Simulation summary

* Ni3RuCo4Si3Ge [Pm]: DFT-PBEsol cell volume V (Z = 1) 131.4 Å³, volume per atom 10.95 Å³
* Zr4Ta2NiGe2 [Amm2]: DFT-r2SCAN conventional cell volume 332.2 Å³, number of atoms in the cell 18
* Ta8Co [I4/mmm]: PET-OMat-S (machine-learned potential) cell volume 312.9 Å³, number of atoms in the cell 18, volume per atom 17.39 Å³
* SrEu2In4Sn [Cmcm]: PBE+U cell volume (Z = 4) 999.7 Å³
* SmTiO3Cl [C2/m]: DFT-r2SCAN unit cell volume (24 atoms) 373.4 Å³
* Cu4Hg2SnPbSe8 [Imm2]: SevenNet-0 (machine-learned potential) cell volume (32 atoms) 835.0 Å³
* Li2CuNbO4 [P-6m2]: MACE-MPA-0 (machine-learned potential) unit cell volume (8 atoms) 94.03 Å³
* Mn4TiTc3O12 [R3c]: r2SCAN+U volume of the conventional unit cell (hexagonal axes, Z = 6) 1318 Å³, volume per atom 10.98 Å³
* Cs3Ag [Cmcm]: DFT-r2SCAN volume of the unit cell 1361 Å³, number of formula units Z 4
* TaNb6P7 [R-3m]: DFT-PBE cell volume V (hexagonal axes, 42 atoms) 684.3 Å³
* C40 CrSi2 [P6222]: revPBE unit cell volume 108.3 Å³, number of atoms in the cell 9
* Hf2Pd [I4/mmm]: DFT-r2SCAN unit cell volume (Z = 2) 115.0 Å³
* Au: DFT-HSE06 volume of the unit cell 70.24 Å³, number of atoms in the cell 4, volume per atom 17.56 Å³
* CrTiF8 [P-1]: r2SCAN+U+rVV10 unit cell volume 792.0 Å³, number of atoms in the cell 60
* Ba2Sr7 [P-3m1]: DFT-PBEsol volume of the unit cell (Z = 1) 474.0 Å³, volume per atom 52.66 Å³
* HfTiBi [Pnma]: DFT-PBEsol volume of the conventional unit cell 250.2 Å³, number of atoms in the cell 12, volume per atom 20.85 Å³
* Zr4N [Cmce]: DFT-r2SCAN unit cell volume (20 atoms) 390.7 Å³, volume per atom 19.54 Å³
* ZrTe5 [Cmcm]: r2SCAN+D3(BJ) unit cell volume (Z = 4) 809.8 Å³
* Mn6VO12 [R-3]: r2SCAN+U unit cell volume (hexagonal axes) 563.7 Å³, number of formula units Z 3
* PbTi2SnS6 [P4/mmm]: SevenNet-0 (machine-learned potential) unit cell volume 211.3 Å³, number of formula units Z 1, volume per atom 21.13 Å³
* Fe3AlSi2 [P4/mmm]: DFT-r2SCAN conventional cell volume 63.12 Å³, number of atoms in the cell 6
* Pt2Co [I4/mmm]: SevenNet-l3i5 (machine-learned potential) cell volume V 83.39 Å³, number of formula units Z 2
* Ca4PbGeO8 [Cmmm]: DFT-PBEsol (remark: doubtful: it relaxed to a cell whose proportions differ from the given one's by over 8%) conventional cell volume 369.6 Å³, number of atoms in the cell 28, volume per atom 13.20 Å³
* AlMo3 [Fm-3m]: DFT-r2SCAN unit cell volume 245.4 Å³, number of atoms in the cell 16
* RbAu [Fm-3m]: optPBE-vdW cell volume 351.5 Å³, number of formula units Z 4, volume per atom 43.94 Å³
* GaNbC2 [P63mc]: DFT-PBE unit-cell volume 111.0 Å³, number of formula units Z 2
* Li3Au5 [Cmmm]: DFT-r2SCAN cell volume 250.7 Å³, number of formula units Z 2
* MgZnO2 [P-4m2]: optB88-vdW cell volume 49.00 Å³, number of atoms in the cell 4
* La2CoSn [R3m]: PET-OMat-S (machine-learned potential) volume of the unit cell (hexagonal axes) 315.0 Å³, number of formula units Z 3, volume per atom 26.25 Å³
* Ag2ZnIn [Cmmm]: BEEF-vdW volume of the unit cell (Z = 2) 156.3 Å³, volume per atom 19.53 Å³
* Ti4TeSe3 [P-6m2]: PBE+U volume of the unit cell (8 atoms) 151.1 Å³, volume per atom 18.89 Å³
* Ca3SeTe2 [P-3m1]: AM05 unit cell volume 176.8 Å³, number of atoms in the cell 6